Computed values

* Mo2RuNi in Pmm2: PBEsol cell volume (Z = 1) 54.37 Å³
* Ga2Al5As2Sb5 in R3m: LDA cell volume (hexagonal axes, Z = 3) 1121 Å³, volume per atom 26.69 Å³
* ScMg2Co in P4mm: r2SCAN cell volume 76.40 Å³, number of formula units Z 1
* InZr2SiN5 in Pbcn: r2SCAN cell volume (Z = 8) 905.8 Å³